With r²SCAN, we obtain for Zr3RhPt2ZnIn2 (space group Amm2) an Im ε_inter at ħω = 3 eV of 17 and an Im ε_inter at ħω = 5 eV of 9.6. With r²SCAN, we obtain for zircon-type ScPO4 (space group I41/amd) (at 600 K) an ω at 50% κ_ph accumulation (100 nm grains) of 151 cm^-1 and an ω at 90% κ_ph accumulation (100 nm grains) of 379 cm^-1. Calculations on Ti on Hf's site in monoclinic HfO2 (space group P21/c) with HSE06 yield a zero-phonon energy for hole capture at a centre of charge -1 of 3.60 eV, a Franck–Condon shift for hole capture at charge -1 of 0.99 eV, a mean phonon energy E_ph for capture of a hole by the -1 charge state of 73 meV, a lower bound to the Huang-Rhys S factor for hole capture at a centre in charge state -1 of 13.5, a classical barrier for nonradiative hole capture in charge state -1 of 1.73 eV and a photoluminescence peak energy for radiative recombination of a valence-band hole with the defect in charge state -1 of 2.61 eV. Calculations on InAsS3 (space group Cmc21) with r²SCAN with spin–orbit coupling (remark: The undoped crystal's own electrons and holes change the coefficient by 10 μV/K or more up to 10¹⁸ per cm³ at 900 K, and the second set's often at heavier doping and lower temperature too. Those values hang on the gap, and on giving electrons and holes the same relaxation time. r2SCAN usually makes a gap too narrow. HSE06 gives these bands a gap of 1.48 eV) yield an intrinsic a-axis thermopower at 600 K of -315 μV K⁻¹, an intrinsic a-axis thermopower at 900 K of -222 μV K⁻¹, an intrinsic b-axis thermopower at 600 K of -984 μV K⁻¹, an intrinsic b-axis thermopower at 900 K of -664 μV K⁻¹, a thermoelectric power of the undoped crystal parallel to the c axis at 600 K of 414 μV K⁻¹ and a thermoelectric power of the undoped crystal parallel to the c axis at 900 K of 244 μV K⁻¹. With r²SCAN+rVV10, we obtain for LaHfSbO6 (space group C2) a net magnetic moment μ of 0.00 Bohr magnetons per atom. Calculations on the V_Cd^{0} defect in Ca5Cu2Cd (space group I4/mcm) (calculated in a cell of 32 atoms) with HSE06 yield a mean density of states in a window of roughly ±0.4 eV centred on E_F of 0.582 states/eV per atom. Calculations on a (110) slab of Ti7Ni3 (space group P4/mmm) (NM calculation) with r²SCAN yield a surface formation energy of 2.03 J m⁻². Calculations on La3CrWO6S3 (space group P63/m) with HSE06 yield a theoretical bandgap energy of 2.64 eV. With r²SCAN, we obtain for Y2RhAl (space group P21/m) a plasma frequency ω_p of 3.12 eV, an rms band velocity at the Fermi level of 3.34 ×10⁵ m/s, a product of electrical resistivity ρ and carrier mean free path λ of 18.8 ×10⁻¹⁶ Ω m², a lowest Drude plasma frequency of 2.50 eV, a max. plasma freq. of 4.02 eV and a ρλ product along the best axis of 12.3 ×10⁻¹⁶ Ω m². Calculations on TiCo7 (space group Fm-3m) with GGA-PBEsol yield an E_form of -0.08 eV per atom. With r²SCAN+rVV10, we obtain for (NH4)2SrFe(CN)6 (space group P21/c) a n(Fe 3d) per atom summed over filled states of 6.8, a centroid of the occupied Fe 3d PDOS (E_VBM = 0) of -1.40 eV, a n(C 2p) per atom summed over filled states of 2.4, a centroid of the occupied C 2p PDOS (E_VBM = 0) of -3.81 eV, a n(N 2p) per atom summed over filled states of 3.9 and a centroid of the occupied N 2p PDOS (E_VBM = 0) of -4.63 eV. Calculations on La2Ir4As3P (space group P-4m2) with r²SCAN yield an average interband ε₂ between 800 and 2500 nm of 22. Calculations on MoSSe monolayer (Se side down)/Cd(0001) with r²SCAN+rVV10 with HSE06 band edges (remark: this method failed a lab check: a barrier's change between two contacts, against spectra) yield an n-type Schottky barrier height of 0.507 eV and a p-type Schottky barrier height of 1.441 eV. Calculations on Sr2Ga3Si (space group Fmmm) with r²SCAN yield a plasma frequency ω_p of 2.42 eV, an rms band velocity at the Fermi level of 4.82 ×10⁵ m/s, a product of electrical resistivity ρ and carrier mean free path λ of 43.4 ×10⁻¹⁶ Ω m², a lowest Drude plasma frequency of 2.01 eV, a max. plasma freq. of 2.66 eV and a ρλ product along the best axis of 38.6 ×10⁻¹⁶ Ω m². With GGA-PBEsol, we obtain for LuSnO (space group P4/nmm) a mean density of states in a window of roughly ±0.2 eV centred on E_F of 0.195 states/eV per atom. With r²SCAN, we obtain for LiBaAlF6 (space group P21/c) an abs(C_Q) for Ba of 52.6 MHz, a Ba NQR frequency ν_NQR (highest line) of 29.0 MHz, a principal EFG component V_zz at the Al site of 0.53 ×10²¹ V/m², an Al-site field-gradient asymmetry parameter of 0.82, an abs(C_Q) for Al of 1.86 MHz and an Al NQR frequency ν_NQR (highest line) of 0.508 MHz. Calculations on tetragonal YOF with r²SCAN with spin–orbit coupling yield a valence-band spin splitting of 0.00 meV, a k-linear spin-splitting coefficient of the valence band of 0.00 eV Å, a conduction band spin-splitting energy of 0.00 meV and a spin-splitting parameter α of the conduction band of 0.00 eV Å. Calculations on free carriers (electrons) in Cu2InBS4 (space group I-4) with r²SCAN with spin–orbit coupling yield a largest ratio of power factor to scattering time at 300 K with a thermopower of at least 100 μV/K in magnitude of 1.9 ×10¹⁰ W/(m K² s), a largest ratio of power factor to scattering time at 600 K with a thermopower of at least 100 μV/K in magnitude of 5.3 ×10¹⁰ W/(m K² s) and a largest ratio of power factor to scattering time at 900 K with a thermopower of at least 100 μV/K in magnitude of 18 ×10¹⁰ W/(m K² s). With r²SCAN, we obtain for Nb12MnAl3 (space group Pmmm) a n(Nb 4d) per atom summed over filled states of 4.3, a Nb 4d-band center vs. E_F (occupied states) of -1.86 eV, a n(Mn 3d) per atom summed over filled states of 5.6, a Mn 3d-band center vs. E_F (occupied states) of -2.52 eV, a n(Al 3p) per atom summed over filled states of 2.2 and an Al 3p-band center vs. E_F (occupied states) of -2.46 eV. Calculations on TaO(PO4) (space group Cc) with r²SCAN shifted to the HSE06 gap yield a direct-transition absorption onset at α = 1 × 10⁴ cm⁻¹ of 5.63 eV, a theoretical energy difference ΔE (absorption onset minus band gap) of 0.32 eV, a direct-transition absorption onset at α = 10 × 10⁴ cm⁻¹ of 5.78 eV, an α at 589 nm (direct transitions only) of 0.00 per μm and a η_max of an ideal 0.5 μm thick solar cell (direct transitions only) of 0.0 %. With HSE06 with spin–orbit coupling, we obtain for holes in CaAs2O6 (space group P-31m) (remark: The holes are so heavy that they may hop rather than move in bands, which the calculation assumes) a thermopower S with 1e+18 carriers/cm³ at 300 K of 817 μV K⁻¹, a thermopower S with 1e+19 carriers/cm³ at 300 K of 618 μV K⁻¹, a thermopower S with 1e+20 carriers/cm³ at 300 K of 420 μV K⁻¹ and a thermopower S with 1e+21 carriers/cm³ at 300 K of 225 μV K⁻¹. Calculations on PdAu (space group R-3m) with BEEF-vdW yield a V/N of 17.2 Å^3/atom. Calculations on ZnTeF6 (space group R-3) with r²SCAN yield a bulk modulus K of 19 GPa. Calculations on Sn substituting for Ti (site 2 of 2) in Ti4MnSe8 (space group R-3m) (1 in 16) with LDA (remark: doubtful) yield a mean density of states in a window of roughly ±0.4 eV centred on E_F of 0.513 states/eV per atom, a near-E_F spin polarization of -5.63 % and a net spin magnetisation per cell of 16.65 μ_B.